Computed values

Compound, Symmetry, Case, experimental value, Method, Remark, Result
TlBaMoF6, "P-31c, No. 163", -, -, r2SCAN+U, -, local magnetic moment on Mo 1.74 μ_B
Ba2La2TiTa2O12, "R-3, No. 148", -, -, r2SCAN, -, density ρ 7.36 g/cm3; cohesive energy per atom 6.95 eV per atom
In2S3, "Imm2, No. 44", -, "In2S3 (I41/amd): electronic permittivity = 6.5; In2S3 (γ, P-3m1): refractive index = 2.84 (300 K, Sb-doped)", PBEsol, doubtful, mean high-frequency relative permittivity 6.551; long-wavelength index of refraction (isotropic average) 2.560
La3Zn4In7, "C2/m, No. 12", -, -, r2SCAN, -, ΔEf -0.5 eV per atom
Ba12CaAu7, "R-3, No. 148", (10-10)-oriented surface, -, r2SCAN, -, WF 2.2 eV
RbAgAuCl6, "P1, No. 1", -, -, HSE06, -, size of the largest magnetic moment inside any silver atomic sphere 0.38 μ_B; size of the largest magnetic moment inside any chlorine atomic sphere 0.21 μ_B
Tl2PdHgBr6, "C2/m, No. 12", -, -, HSE06, -, calculated band-gap energy 2.4 eV
HfAgAuZn, F-43m, -, -, r2SCAN, -, density of states at the Fermi energy including spin-orbit interaction 0.40 per eV per atom